Computed values

Q: What does r²SCANh give for Cs2CuNbSe4 (space group Fddd)?
A: The cell volume V is 2204 Å³, the number of formula units Z is 8 and the volume per atom is 34.44 Å³.

Q: What does SevenNet-0 (machine-learned potential) give for Si3Ge3N8 (space group R-3m)?
A: The cell volume V (hexagonal axes) is 392.0 Å³, the number of formula units Z is 3 and the volume per atom is 9.334 Å³.

Q: What does EAM (force field) give for ordered W0.6Mo0.4 (space group C2/m)?
A: The cell volume V (10 atoms) is 158.7 Å³.

Q: What does r²SCAN+D3(BJ) give for C22H8S6 (space group P-1)?
A: The cell volume V (72 atoms) is 857.9 Å³ and the volume per atom is 11.92 Å³.

Q: What does DFT (r2SCAN) give for BaY2ZrTe6 (space group P-31m)?
A: The cell volume V is 412.0 Å³ and the number of formula units Z is 1.

Task: estimate the r²SCAN+D4 result for TiNbO4 (space group C2/m).
Answer: cell volume V 264.5 Å³ and number of formula units Z 4

Q: What does DFT (r2SCAN) give for Pt3Sb (space group I4/mmm)?
A: The cell volume V (16 atoms) is 269.0 Å³.

Q: What does r²SCAN+D3(BJ) give for Bi2OS2 (space group C2/m)?
A: The cell volume V is 465.8 Å³ and the number of formula units Z is 4.

Task: estimate the r²SCAN+rVV10 result for CrHf3S8 (space group R-3m).
Answer: cell volume V (hexagonal axes) 776.5 Å³ and number of atoms in the cell 36

Task: estimate the DFT (r2SCAN) result for Pr3SbO7 (space group Cmcm).
Answer: cell volume V (44 atoms) 647.7 Å³

Q: What does DFT (r2SCAN) give for Ca3BN3 (space group P4/mmm)?
A: The cell volume V (7 atoms) is 101.9 Å³.

Task: estimate the DFT (PBEsol) result for TaAu4 (space group C2/m).
Answer: cell volume V (Z = 2) 169.1 Å³

Task: estimate the DFT (PBEsol) result for ordered Hf0.5Zr0.5WSi (space group Fmm2).
Answer: cell volume V 382.8 Å³, number of atoms in the cell 24 and volume per atom 15.95 Å³

Q: What does DFT-LDA give for AgNbN2 (space group R-3m)?
A: The cell volume V (hexagonal axes) is 154.1 Å³ and the number of formula units Z is 3.

Task: estimate the DFT (PBEsol) result for GePb4 (space group R-3m).
Answer: cell volume V (hexagonal axes, 30 atoms) 1118 Å³

Task: estimate the PET-MAD-S 1.6 (machine-learned potential) result for RbCsZn2P2 (space group P-3m1).
Answer: cell volume V 161.6 Å³ and number of formula units Z 1

Task: estimate the DFT-LDA result for MgGe2O5 (space group Cmcm).
Answer: cell volume V 332.8 Å³ and number of atoms in the cell 32

Q: What does DFT (r2SCAN) give for Ba2IrO4 (space group I4/mmm)?
A: The cell volume V is 215.2 Å³, the number of formula units Z is 2 and the volume per atom is 15.37 Å³.

Task: estimate the DFT (r2SCAN) result for Tb2SeS3 (space group Cc).
Answer: cell volume V 507.4 Å³ and number of formula units Z 4

Q: What does r²SCAN+rVV10 give for YCuAs2 (space group P4/nmm)?
A: The cell volume V (Z = 2) is 147.9 Å³ and the volume per atom is 18.49 Å³.

Task: estimate the PET-OMat-S (machine-learned potential) result for Zn5SeTe4 (space group I-4m2).
Answer: cell volume V 566.5 Å³ and number of formula units Z 2

Q: What does DFT (PBEsol) give for Ti3Nb3Ir2 (space group R32)?
A: The cell volume V (hexagonal axes, 24 atoms) is 381.4 Å³ and the volume per atom is 15.89 Å³.

Task: estimate the rVV10 result for Pt2MoS6 (space group C2/m).
Answer: cell volume V 367.7 Å³ and number of atoms in the cell 18

Q: What does MACE-MPA-0 (machine-learned potential) give for CoNiAl2 (space group Imm2)?
A: The cell volume V is 283.5 Å³ and the number of atoms in the cell is 24.

Q: What does DFT (r2SCAN) give for Ca2SnPb3Te6 (space group C2)?
A: The cell volume V is 812.9 Å³ and the number of formula units Z is 2.

Q: What does MACE-MPA-0+D3(BJ) (machine-learned potential) give for K2Li2TiS4 (space group P1)?
A: The cell volume V (18 atoms) is 413.7 Å³.

Q: What does rev-vdW-DF2 give for TaWS4 (space group P-6m2)?
A: The cell volume V (6 atoms) is 111.9 Å³.

Task: estimate the DFT (r2SCAN) result for KCu2F6 (space group I4_1md).
Answer: cell volume V (36 atoms) 516.6 Å³ and volume per atom 14.35 Å³

Task: estimate the DFT (PBEsol) result for La2ScAlO6 (space group R-3).
Answer: cell volume V (hexagonal axes) 357.1 Å³, number of atoms in the cell 30 and volume per atom 11.90 Å³

Q: What does DFT (r2SCAN) give for Sc8ZrN6 (space group R-3)?
A: The cell volume V (hexagonal axes) is 639.9 Å³, the number of formula units Z is 3 and the volume per atom is 14.22 Å³.

Task: estimate the DFT (PBEsol) result for Ta3W2Ti (space group P4/mmm).
Answer: cell volume V (6 atoms) 100.3 Å³

Q: What does r²SCAN+rVV10 give for LiCaLaN2 (space group P3m1)?
A: The cell volume V (Z = 1) is 78.75 Å³.